DFT results

PBEsol+U predicts that AgZnPO4 in I-4 (+1.6% biaxial strain in the (001) plane, other dimensions held) has a lowest ω$_{opt}$(Γ) (< 0 if imaginary) of 62.92 cm^-1, a mean electronic dielectric constant ε$_{∞}$ of 3.131, a static refractive index n(0) averaged over directions of 1.769 and a signed birefringence (n$_{ε}$ − n$_{ω}$) of -0.015. DFT-r2SCAN gives monoclinic Ba$_{2}$Ag$_{2}$S$_{2}$Se in C2/m (+1.5% biaxial strain in the (001) plane) a lowest ω$_{opt}$(Γ) (< 0 if imaginary) of 52.09 cm^-1. DFT-PBEsol predicts that cubic CaLaPdCu in F$\bar{4}$3m has a lowest ω$_{opt}$(Γ) (< 0 if imaginary) of 59.63 cm^-1, an electron-phonon coupling strength λ of 0.528 and an electronic mean free path ℓ at 300 K of 4.646 nm. WC gives tetragonal CuInTe$_{2}$ in I$\bar{4}$2d a lowest ω$_{opt}$(Γ) (< 0 if imaginary) of 43.55 cm^-1. rVV10 gives trigonal HfTiSe$_{2}$Te$_{2}$ in P3m1 (+2% biaxial strain in the (0001) plane, other dimensions held) a lowest ω$_{opt}$(Γ) (< 0 if imaginary) of 19.97 cm^-1. MACE-MPA-0 (machine-learned potential) gives rhombohedral Al$_{3}$Ga$_{4}$P$_{6}$As in R3m a lowest ω$_{opt}$(Γ) (< 0 if imaginary) of 42.39 cm^-1. DFT-HSE06 gives rhombohedral Cd$_{2}$HgBe$_{2}$Te$_{5}$ in R3m a lowest ω$_{opt}$(Γ) (< 0 if imaginary) of 22.69 cm^-1. SevenNet-l3i5 (machine-learned potential) predicts that tetragonal Cs$_{2}$NiBr$_{5}$ in I4mm has a lowest ω$_{opt}$(Γ) (< 0 if imaginary) of 27.95 cm^-1.